Calculated properties

When orthorhombic Np₂LiCl₁₁ (Ibam) is calculated with r²SCAN+rVV10, the unit cell volume is 1840 Å³, the number of formula units Z is 4 and the volume per atom is 32.86 Å³. When rhombohedral AgAsO₃ (R-3) is calculated with r2SCAN meta-GGA, the conventional cell volume (hexagonal axes) is 357.6 Å³ and the number of atoms in the cell is 30. We ran r²SCAN+D3(BJ)-ATM on tetragonal TcKRb₂O₄ (I-4) and found that its conventional cell volume (16 atoms) is 315.7 Å³. We ran MS2 on fcc Ti and found that its unit cell volume (4 atoms) is 68.75 Å³. When Al2O3 (R-3) is calculated with DFT (PBEsol), the conventional cell volume (hexagonal axes) is 272.8 Å³ and the number of atoms in the cell is 30. We ran r2SCAN meta-GGA on Sc4NiPt2 (R-3m) and found that its cell volume V (hexagonal axes, 21 atoms) is 398.4 Å³. We ran r2SCAN meta-GGA on hexagonal Co₃Sc₂Si (P6₃/mmc) and found that its unit cell volume is 159.5 Å³ and its number of atoms in the cell is 12. We ran DFT-LDA on famatinite-type Cu₃AsSe₄ and found that its unit cell volume is 327.4 Å³, its number of formula units Z is 2 and its volume per atom is 20.46 Å³. When rhombohedral AlScO₃ (R3c) is calculated with PET-OMAD-S (machine-learned potential), the unit cell volume (hexagonal axes) is 292.5 Å³, the number of formula units Z is 6 and the volume per atom is 9.751 Å³. When rhombohedral As₂O₃ (R3m) is calculated with DFT-LDA (remark: doubtful: it relaxed to a cell whose proportions differ from the given one's by over 8%), the volume of the unit cell (hexagonal axes, Z = 3) is 250.8 Å³. When LiZrNiIn (P-43m) is calculated with SG4, the conventional cell volume is 261.0 Å³, the number of atoms in the cell is 16 and the volume per atom is 16.31 Å³. We ran MACE-MPA-0 (machine-learned potential) on tetragonal HfSiO₄ (I4₁/amd) and found that its unit cell volume (Z = 4) is 264.1 Å³ and its volume per atom is 11.00 Å³. When cubic Cu₃Te (Pm-3m) is calculated with HSE06 hybrid DFT, the unit cell volume (Z = 1) is 61.62 Å³. When trigonal ZnMg₅Te₆ (P-31m) is calculated with HISS+SOC, the unit cell volume is 308.4 Å³ and the number of atoms in the cell is 12. We ran r²SCAN+rVV10 on TaI3Br (C2/m) and found that its cell volume is 684.9 Å³ and its number of formula units Z is 4. When CuPt-ordered GaAs₀.₅Sb₀.₅ is calculated with PET-OMAD-S (machine-learned potential), the conventional cell volume (hexagonal axes) is 306.9 Å³ and the number of atoms in the cell is 12. When W2S3Se (P3m1) is calculated with GFN1-xTB (tight binding), the unit cell volume (6 atoms) is 104.6 Å³. We ran r2SCAN meta-GGA on hexagonal Co₅Hf (P6/mmm) and found that its cell volume V is 76.56 Å³ and its number of formula units Z is 1. We ran PET-OMat-S (machine-learned potential) on monoclinic NiRu₃Si₄ (Pm) and found that its unit cell volume is 106.5 Å³, its number of atoms in the cell is 8 and its volume per atom is 13.31 Å³. We ran DFT (PBEsol) on tetragonal ordered Mg₀.₂₅Zn₀.₇₅O (I-42m) and found that its cell volume V is 188.8 Å³ and its number of atoms in the cell is 16. When K2Na2SeTe (P4mm) is calculated with PET-MAD-S 1.6 (machine-learned potential), the cell volume V is 189.4 Å³, the number of formula units Z is 1 and the volume per atom is 31.57 Å³. We ran r²SCAN+SOC on trigonal Al₂TiHf₃C₂ (P3m1) and found that its volume of the conventional unit cell is 127.0 Å³ and its number of formula units Z is 1. When tetragonal AgCsO (I4/mmm) is calculated with BEEF-vdW, the volume of the unit cell (24 atoms) is 705.8 Å³. When monoclinic NiCo₂MoSi₅ (Cm) is calculated with DFT (PBEsol), the conventional cell volume is 236.4 Å³, the number of atoms in the cell is 18 and the volume per atom is 13.13 Å³. We ran r2SCAN meta-GGA on scheelite-type W₂YbNaO₈ (I-4) and found that its conventional cell volume (Z = 2) is 295.4 Å³. We ran r2SCAN meta-GGA on tetragonal In₂Cu₂NiPdZr₂ (P-4m2) and found that its volume of the conventional unit cell (Z = 1) is 131.6 Å³. We ran r2SCAN meta-GGA on rhombohedral Zr₂CN (R-3m) and found that its unit cell volume (hexagonal axes) is 151.0 Å³ and its number of formula units Z is 3. We ran r²SCAN+D4 on tetradymite (Bi2Te2S) (R-3m) and found that its unit cell volume (hexagonal axes) is 483.8 Å³ and its number of atoms in the cell is 15. We ran r2SCAN meta-GGA on orthorhombic NbO₂ (Pbca) and found that its unit-cell volume (Z = 8) is 279.9 Å³. We ran r2SCAN meta-GGA on monoclinic CrCeOS₂ (C2/m) and found that its conventional cell volume (20 atoms) is 339.8 Å³ and its volume per atom is 16.99 Å³. We ran r²SCAN+rVV10 on orthorhombic BeAg₂Cl₆ (C222) and found that its cell volume V (18 atoms) is 399.2 Å³. When Cd4Hg2S3TeSe2 (Cm) is calculated with DFT (PBEsol), the unit cell volume is 659.4 Å³, the number of formula units Z is 2 and the volume per atom is 27.48 Å³.